r²SCAN gives tetragonal Li₂SrGeS₄ (I4̄2m, No. 121) (at 300 K) a lattice thermal conductivity (a) of 3.6 W/(m K), a lattice thermal conductivity (b) of 3.6 W/(m K) and a lattice thermal conductivity (c) of 2.8 W/(m K). r²SCAN+rVV10 predicts that orthorhombic Sr₂MgAs₂ (Cmc2₁, No. 36) (at 600 K) has a lattice thermal conductivity of 1.4 W/(m K), an isotopically pure lattice thermal conductivity of 1.4 W/(m K), a lattice thermal conductivity in 100 nm grains of 1.1 W/(m K), a lattice thermal diffusivity of 0.98 mm²/s, an isochoric heat capacity of 1.44 MJ/(m³ K) and a heat capacity weighted anharmonic linewidth percent of frequency of 3.0. r²SCAN gives PdPt4S8 (R-3m) (at 300 K) (remark: metallic, and in good metals electrons carry most of the heat; the lattice part leaves out scattering by electrons, so may be too high) a lattice thermal conductivity (a) of 3.3 W/(m K), a lattice thermal conductivity (b) of 3.3 W/(m K) and a lattice thermal conductivity (c) of 0.70 W/(m K). r²SCAN+U predicts that monoclinic lithium vanadium pyrophosphate (P2₁, No. 4) (at 300 K) has a lattice thermal conductivity (a) of 6.2 W/(m K), a lattice thermal conductivity (b) of 5.4 W/(m K) and a lattice thermal conductivity (c) of 5.1 W/(m K). r²SCAN predicts that hexagonal SrBi₂O₆ (P6₃/mcm, No. 193) (at 300 K) has a lattice thermal conductivity (a) of 7.0 W/(m K), a lattice thermal conductivity (b) of 7.0 W/(m K) and a lattice thermal conductivity (c) of 3.3 W/(m K). r²SCAN+U gives orthorhombic iron oxyfluoride (Pmn2₁, No. 31) (at 300 K) a lattice thermal conductivity of 7.4 W/(m K), an isotopically pure lattice thermal conductivity of 7.5 W/(m K), a lattice thermal conductivity in 100 nm grains of 6.0 W/(m K), a lattice thermal diffusivity of 2.5 mm²/s, an isochoric heat capacity of 2.99 MJ/(m³ K) and a heat capacity weighted anharmonic linewidth percent of frequency of 2.4. r²SCAN+rVV10 gives monoclinic In(TeO₃)F (P2₁/c, No. 14) (at 300 K) a lattice thermal conductivity of 3.2 W/(m K), an isotopically pure lattice thermal conductivity of 3.2 W/(m K), a lattice thermal conductivity in 100 nm grains of 2.4 W/(m K), a lattice thermal diffusivity of 1.4 mm²/s, an isochoric heat capacity of 2.31 MJ/(m³ K) and a heat capacity weighted anharmonic linewidth percent of frequency of 2.4. r²SCAN gives Ge2O3F2 (P-1) (at 600 K) a lattice thermal conductivity of 4.3 W/(m K), an isotopically pure lattice thermal conductivity of 4.3 W/(m K), a lattice thermal conductivity in 100 nm grains of 3.6 W/(m K), a lattice thermal diffusivity of 1.1 mm²/s, an isochoric heat capacity of 3.86 MJ/(m³ K) and a heat capacity weighted anharmonic linewidth percent of frequency of 3.7. r²SCAN+rVV10 gives orthorhombic SrCa₂Te₃ (Immm, No. 71) (at 600 K) a lattice thermal conductivity of 3.3 W/(m K), an isotopically pure lattice thermal conductivity of 3.3 W/(m K), a lattice thermal conductivity in 100 nm grains of 2.3 W/(m K), a lattice thermal diffusivity of 2.7 mm²/s, an isochoric heat capacity of 1.22 MJ/(m³ K) and a heat capacity weighted anharmonic linewidth percent of frequency of 3.5. r²SCAN gives monoclinic silver antimonate (C2/m, No. 12) (at 600 K) a lattice thermal conductivity of 1.4 W/(m K), an isotopically pure lattice thermal conductivity of 1.4 W/(m K), a lattice thermal conductivity in 100 nm grains of 1.3 W/(m K), a lattice thermal diffusivity of 0.52 mm²/s, an isochoric heat capacity of 2.72 MJ/(m³ K) and a heat capacity weighted anharmonic linewidth percent of frequency of 6.4. r²SCAN gives monoclinic Cr₃Se₃S (Cm, No. 8) (at 300 K) (remark: metallic, and in good metals electrons carry most of the heat; the lattice part leaves out scattering by electrons, so may be too high) a lattice thermal conductivity of 4.8 W/(m K), an isotopically pure lattice thermal conductivity of 4.9 W/(m K), a lattice thermal conductivity in 100 nm grains of 3.6 W/(m K), a lattice thermal diffusivity of 2.4 mm²/s, an isochoric heat capacity of 1.98 MJ/(m³ K) and a heat capacity weighted anharmonic linewidth percent of frequency of 1.1. r²SCAN+U gives monoclinic Cu₂NiSnO₄ (P2/m, No. 10) (at 600 K) a lattice thermal conductivity (a) of 6.2 W/(m K), a lattice thermal conductivity (b) of 7.3 W/(m K) and a lattice thermal conductivity (c) of 13 W/(m K). r²SCAN+rVV10 gives defect chalcopyrite cadmium gallium telluride (I4̄, No. 82) (at 600 K) a lattice thermal conductivity of 1.6 W/(m K), an isotopically pure lattice thermal conductivity of 1.6 W/(m K), a lattice thermal conductivity in 100 nm grains of 1.1 W/(m K), a lattice thermal diffusivity of 1.3 mm²/s, an isochoric heat capacity of 1.28 MJ/(m³ K) and a heat capacity weighted anharmonic linewidth percent of frequency of 2.5. r²SCAN gives LiZnP (F-43m) (at 300 K) a lattice thermal conductivity of 9.0 W/(m K), an isotopically pure lattice thermal conductivity of 9.2 W/(m K), a lattice thermal conductivity in 100 nm grains of 4.1 W/(m K), a lattice thermal diffusivity of 3.9 mm²/s, an isochoric heat capacity of 2.32 MJ/(m³ K) and a heat capacity weighted anharmonic linewidth percent of frequency of 2.9. r²SCAN gives Sr2RhF7 (P21/c) (at 300 K) a lattice thermal conductivity of 1.2 W/(m K), an isotopically pure lattice thermal conductivity of 1.2 W/(m K), a lattice thermal conductivity in 100 nm grains of 1.1 W/(m K), a lattice thermal diffusivity of 0.48 mm²/s, an isochoric heat capacity of 2.56 MJ/(m³ K) and a heat capacity weighted anharmonic linewidth percent of frequency of 4.5. r²SCAN gives trigonal AgAsTeO₆ (P3̄1c, No. 163) (at 300 K) a lattice thermal conductivity (a) of 6.1 W/(m K), a lattice thermal conductivity (b) of 6.1 W/(m K) and a lattice thermal conductivity (c) of 1.1 W/(m K).